compound; space group; theory; plasma frequency ω_p [eV]; RMS Fermi velocity [×10⁵ m/s]; resistivity–mean free path product (ρλ) [×10⁻¹⁶ Ω m²]; minimum plasma frequency [eV]; largest intraband plasma frequency [eV]; product of resistivity and electron mean free path along the most favourable axis [×10⁻¹⁶ Ω m²]
Ag4La5Mg4; I4/m; r2SCAN; 2.36; 2.37; 23.0; 2.20; 2.66; 19.1